PBEsol+D3(BJ) run on zinc telluride finished: unit-cell volume = 221.8 Å³, number of atoms in the cell = 8, volume per atom = 27.72 Å³